Computed values

1. GaLiS$_{2}$ in I$\bar{4}$2d: r2SCAN+rVV10 conventional cell volume 315.3 Å³, number of formula units Z 4, volume per atom 19.71 Å³
2. Se$_{4}$Te$_{2}$VW$_{2}$ in P3m1: rVV10 conventional cell volume (Z = 1) 211.0 Å³, volume per atom 23.45 Å³
3. B$_{20}$Th$_{3}$Y$_{5}$ in P1: r²SCAN conventional cell volume 359.2 Å³, number of atoms in the cell 28
4. Al$_{2}$Ge$_{2}$Yb in P$\bar{3}$m1: r²SCAN conventional cell volume (Z = 1) 104.0 Å³